HSE06 hybrid DFT predicts that Te₂Se [No. 194] has a computed band gap with spin-orbit coupling of 0.00 eV.

r2SCAN meta-GGA predicts that YSn₂ [No. 63] has a zero point swelling of 0.35 % of volume, a volume at 300 K of 26.74 Å³/atom, a density at 300 K of 6.76 g/cm³, a static bulk modulus of 60 GPa, a bulk modulus at 0 K of 60 GPa and a bulk modulus at 300 K of 57 GPa.

HSE06 with spin–orbit coupling predicts that electron carriers in Ca₃AsCl₃ [No. 221] has a Seebeck coefficient at 900 K (doping 1e+18 per cm³) of -675 μV/K, a Seebeck coefficient at 900 K (doping 1e+19 per cm³) of -477 μV/K, a Seebeck coefficient at 900 K (doping 1e+20 per cm³) of -282 μV/K and a Seebeck coefficient at 900 K (doping 1e+21 per cm³) of -114 μV/K.

r²SCAN+rVV10 gives In₂TaF₈ [No. 2] a net magnetic moment of 0.00 μB per atom.

r²SCAN+U gives CrSn2F11 [Iba2] an electron density of states mass of 3.0 m_e, an effective density of conduction states at 300 K of 1.3e+20 per cm³, a distance to the next conduction band of its spin of 0.12 eV, a distance to the conduction bottom of the other spin of 0.96 eV, a hole mass of 27 m_e and a hole density of states mass of 11 m_e.

r2SCAN meta-GGA predicts that CaYCuS₃ [No. 63] has a mean Bader charge (Ca) of 1.55 e, a mean Bader charge (Y) of 1.99 e, a mean Bader charge (Cu) of 0.37 e and a mean Bader charge (S) of -1.31 e.

r2SCAN meta-GGA predicts that SrRh2Ge2 [I4/mmm] has an electron phonon coupling lambda of 0.21, a three lowest branches share of lambda of 42 %, a superconducting temperature of 0.00 K, a superconducting temperature anisotropic of 0.00 K, a Sommerfeld coefficient with phonon enhancement of 3.7 mJ/(K² mol of formula units) and a states of both spins at Fermi level of 0.26 per eV per atom.

RPA+ on HSE06's orbitals predicts that migration of the Mg interstitial in hexagonal La₂O₃ (q=+2) (remark: The lowest form's or the saddle's largest moves, in the smaller cell and then in HSE06, add up to over 0.8 Å, so HSE06's value is less sure; this method missed its lab check) has a migration barrier (within the (0 0 1) plane) of 0.75 eV.

r2SCAN meta-GGA predicts that LuCoC₂ [No. 38] (+2.25% [001]/[010] shear strain) has a density of states within about 0.2 eV of the Fermi level of 0.364 states/eV per atom, an energy relative to the unstrained cell of 2.686 meV/atom and a shear stress of 3.400 GPa.

r²SCAN+rVV10 gives Ba₃Ag₂S₄ [No. 12] (remark: without LO-TO splitting) a highest zone-center phonon frequency of 257 cm⁻¹.

r²SCAN+rVV10 predicts that RbKHfS₃ [No. 15] has a distance to the next valence band of 0.01 eV.

r2SCAN meta-GGA predicts that CeAg₂Ge₂ [No. 139] has an electrons per atom (filled shells, Ce 5d) of 2.1, a band centre from the Fermi level (filled shells, Ce 5d) of -2.62 eV, an electrons per atom (filled shells, Ce 4f) of 1.2, a band centre from the Fermi level (filled shells, Ce 4f) of -0.68 eV, an electrons per atom (filled shells, Ag 4d) of 9.8 and a band centre from the Fermi level (filled shells, Ag 4d) of -5.40 eV.